DFT results

[r2SCAN+rVV10] LaICl2 (P21/m): unit cell volume (8 atoms) = 236.2 Å³
[DFT-LDA] MgTiB4 (Pmmm): unit-cell volume = 51.76 Å³, number of formula units Z = 1